{"compound": "Cu₂ZnGeTe₄", "space_group": "Aem2", "method": "DFT-r2SCAN", "unit cell volume (Z = 4) [Å³]": 877.6}
{"compound": "AgZnInTe₃", "space_group": "I4̄2d", "method": "DFT-HSE06", "unit cell volume [Å³]": 1554, "number of formula units Z": 8}
{"compound": "Y₄NiAl", "space_group": "F4̄3m", "method": "DFT-r2SCAN", "unit cell volume (96 atoms) [Å³]": 2421}
{"compound": "Co₂Pt₅NiSi₈", "space_group": "Cm", "method": "DFT-PBEsol", "unit cell volume (Z = 2) [Å³]": 434.7}
{"compound": "Ba₄PtPd", "space_group": "C2/m", "method": "DFT-HSE06", "unit cell volume [Å³]": 561.6, "number of atoms in the cell": 12}
{"compound": "L12-ordered Au₃Cu", "method": "PET-MAD-S 1.6 (machine-learned potential)", "unit cell volume [Å³]": 65.04, "number of formula units Z": 1, "volume per atom [Å³]": 16.26}
{"compound": "SrCuTeO6", "space_group": "P312", "method": "SevenNet-l3i5 (machine-learned potential)", "conventional cell volume (9 atoms) [Å³]": 126.0}
{"compound": "Cs₃Ac₃PuO₈", "space_group": "R3̄m", "method": "DFT-r2SCAN", "conventional cell volume (hexagonal axes, 45 atoms) [Å³]": 1051}